Calculated properties

According to r2SCAN+rVV10, the Si2CN4 (100)/Cu (110) interface (remark: an idealized interface; this method failed its lab check) has a relaxed-ion inverse interface capacitance of -1.8 m²/F and an interface contribution to EOT (relaxed ions) of -0.6 Å.

According to r2SCAN+rVV10, the Zr3GeO8 (101)/WC (11-20) interface (remark: an idealized interface; this method failed its lab check) has a relaxed-ion inverse interface capacitance of 0.3 m²/F and an interface contribution to EOT (relaxed ions) of 0.1 Å.

At the r2SCAN+rVV10 level, the LaOCl (001)/Cu (100) interface (remark: an idealized interface; this method failed its lab check) shows a relaxed-ion inverse interface capacitance of 0.0 m²/F and an interface contribution to EOT (relaxed ions) of 0.0 Å.

According to r2SCAN+rVV10, Fd-3m MgAl2O4(100) on Fm-3m Ag(100) (remark: an idealized interface; this method failed its lab check) has a relaxed-ion inverse interface capacitance of -0.6 m²/F and an interface contribution to EOT (relaxed ions) of -0.2 Å.